- Ag$_{3}$BiSe$_{4}$ (I-42m, no. 121): r²SCAN+rVV10 formation energy per atom -0.07 eV atom⁻¹
- Ac$_{3}$Tc$_{2}$O$_{10}$ (C2/m, no. 12): r²SCAN hole mass 5° off [101] 5.2 mₑ, hole effective mass along the b axis 9.8 mₑ, hole mass 12° off [10−1] 32 mₑ
- CuPt-ordered In$_{0.5}$Al$_{0.5}$P, uniaxial strain ∥ [0001]: +2%: MACE-MPA-0 (machine-learned potential) elastic strain energy 3.814 meV atom⁻¹, uniaxial stress (+ tensile, − compressive) 2.597 GPa
- Mo$_{3}$S$_{3}$Se$_{2}$Te (Cm, no. 8): LDA (remark: doubtful) electron band mass 0.66 mₑ
- orthorhombic ThK2F6 (Immm): r²SCAN energy above hull (E$_{hull}$) 19 meV atom⁻¹, crystal binding energy relative to isolated atoms 5.31 eV atom⁻¹, density ρ 4.45 g/cm^3, formation energy with SOC -3.876 eV atom⁻¹ [experiment: ThK2F6 (hexagonal, P-62m): density 4910 kg/m³]
- Zr$_{6}$Ge$_{2}$B (P-62m, no. 189): r²SCAN Zr 4d partial density of states at the Fermi level per eV per Zr atom 0.86, Ge 4s partial density of states at the Fermi level per eV per Ge atom 0.009, Ge 4p partial density of states at the Fermi level per eV per Ge atom 0.14, B 2p partial density of states at the Fermi level per eV per B atom 0.21
- Sc$_{2}$CrC$_{2}$ (0 0 1) surface (C2/m, no. 12), t$_{film}$ = 5.5 Å: r²SCAN DOS near E$_{F}$ (about ±0.2 eV) 0.665 states/eV per atom
- Cr2TiSe6 (C2/m): r²SCAN+rVV10 3d-projected electron count per Cr site in the occupied bands 4.8, mean energy of the filled chromium 3d states measured from the Fermi level -1.95 eV, 3d-projected electron count per Ti site in the occupied bands 2.7, mean energy of the filled titanium 3d states measured from the Fermi level -2.56 eV, 4p-projected electron count per Se site in the occupied bands 4.4, mean energy of the filled selenium 4p states measured from the Fermi level -2.57 eV
- Al$_{0.8125}$In$_{0.1875}$Sb/InAs interface, pseudomorphic on GaSb(001): HSE06+SOC band offset CBM(InAs) − CBM(In$_{0.1875}$Al$_{0.8125}$Sb) -1.385 eV, band offset VBM(In$_{0.1875}$Al$_{0.8125}$Sb) − VBM(InAs) 0.341 eV, computed band gap of Al0.8125In0.1875Sb 1.307 eV, computed band gap of InAs 0.263 eV
- BiCrO$_{3}$ (R-3c, no. 167): r²SCAN+U average Bi Bader charge 1.96 e, average Cr Bader charge 1.87 e, average O Bader charge -1.28 e
- CeAsSe (Pnma): r²SCAN perceptual lightness L* 70, a* -4, b* coordinate in CIELAB colour space 2, C* value in CIELAB color space 4
- Co3Zn (P4/mmm): PBEsol lowest Γ-point phonon frequency excluding acoustic modes (imaginary reported as negative) 144.8 1/cm
- AgMnO$_{4}$ (P2$_{1}$/c, no. 14), F atom occupying an O lattice site, 4e Wyckoff site, (x, y, z) = (0.23, 0.56, 0.48): r²SCAN with HSE06 band edges (0/−) thermodynamic transition level above the valence band edge 1.12 eV, (0/−) thermodynamic transition level below the conduction band edge 0.32 eV
- Y$_{3}$RhGa$_{3}$Sn$_{2}$ (10-10) surface (P-62m, no. 189), t$_{film}$ = 6.2 Å: HSE06 work function φ 3.71 eV
- CsK$_{2}$PdF$_{5}$ (P4/mbm, no. 127): HSE06 optical permittivity ε$_{opt}$ 2.27, refractive index 1.51, birefringence 0.014, electronic zero-frequency reflectivity R(0) 0.041, optical polarizability 11.8 Å³ per formula unit
- ZrTeSe (P1): PBEsol DOS near E$_{F}$ (about ±0.4 eV) 0.340 states/eV per atom